Calculated properties

Ca3MnN3 in P6_3/m
functional: r2SCAN+U and HSE06
frequency ω of the strongest infrared-active mode: 709 1/cm
IR intensity of the most intense mode: 2582 km/mol
total integrated IR intensity: 6140 km/mol
ω_LO,max: 795 1/cm

CdGaON in Pca2_1
functional: r2SCAN
frequency ω of the strongest infrared-active mode: 472 1/cm
IR intensity of the most intense mode: 721 km/mol
total integrated IR intensity: 2914 km/mol
ω_LO,max: 704 1/cm

Ag2CdGeTe2Se2 in C2
functional: r2SCAN+rVV10 and r2SCAN
frequency ω of the strongest infrared-active mode: 260 1/cm
IR intensity of the most intense mode: 211 km/mol
total integrated IR intensity: 1034 km/mol
ω_LO,max: 270 1/cm

Ge2TeS2 in Cc
functional: r2SCAN+rVV10 and r2SCAN
frequency ω of the strongest infrared-active mode: 277 1/cm
IR intensity of the most intense mode: 545 km/mol
total integrated IR intensity: 1369 km/mol
ω_LO,max: 417 1/cm

RhSi3P3 in P2_1
functional: r2SCAN
frequency ω of the strongest infrared-active mode: 442 1/cm
IR intensity of the most intense mode: 228 km/mol
total integrated IR intensity: 2261 km/mol
ω_LO,max: 523 1/cm

MgZnO2 in I-42d
functional: r2SCAN
frequency ω of the strongest infrared-active mode: 441 1/cm
IR intensity of the most intense mode: 671 km/mol
total integrated IR intensity: 1982 km/mol
ω_LO,max: 661 1/cm

SrCaSb in I4/mmm
functional: r2SCAN+rVV10 and r2SCAN
frequency ω of the strongest infrared-active mode: 127 1/cm
IR intensity of the most intense mode: 231 km/mol
total integrated IR intensity: 619 km/mol
ω_LO,max: 221 1/cm

Sr2CoMoO6 in P-1
functional: r2SCAN+U and HSE06
frequency ω of the strongest infrared-active mode: 597 1/cm
IR intensity of the most intense mode: 1659 km/mol
total integrated IR intensity: 11684 km/mol
ω_LO,max: 763 1/cm